Calculated properties

intermetallic FeRhPtCu (F-43m, #216) by r2SCAN => cell volume 213.0 Å³, number of formula units Z 4
AgCuGe2 (silver copper germanide) (P-3m1, #164) by PET-OMat-S (machine-learned potential) => cell volume (4 atoms) 72.72 Å³
ordered Cd0.25Zn0.75Se0.5Te0.5 (Pm, #6) by Stillinger-Weber (force field) => cell volume 214.1 Å³, number of atoms in the cell 8, volume per atom 26.76 Å³
RbZnInI4 (rubidium zinc indium iodide) (P2_1/m, #11) by r2SCAN+rVV10 => cell volume (Z = 2) 559.6 Å³
6H perovskite Ba3NaO9Os2 by r2SCAN => cell volume 430.5 Å³, number of atoms in the cell 30
CdSnCl6 (cadmium tin chloride) (R-3, #148) by PET-OMat-S (machine-learned potential) => cell volume (hexagonal axes, Z = 3) 635.8 Å³
diiron carbide (I4/mcm, #140) by BEEF-vdW => cell volume (Z = 4) 106.8 Å³, volume per atom 8.902 Å³
Hf3AuAl3Si2 (hafnium gold aluminum silicide) (P-62m, #189) by rVV10 => cell volume (Z = 1) 156.0 Å³
intermetallic Fe3In (Pm-3m, #221) by PBEsol => cell volume 52.78 Å³, number of atoms in the cell 4
Ag4SSe3 (Pm, #6) by PBEsol => cell volume 162.5 Å³, number of formula units Z 1
intermetallic La3Sn (Pm-3m, #221) by r2SCAN => cell volume 128.6 Å³, number of formula units Z 1
AIS (Fdd2, #43) by PET-OMAD-S (machine-learned potential) => cell volume (32 atoms) 764.6 Å³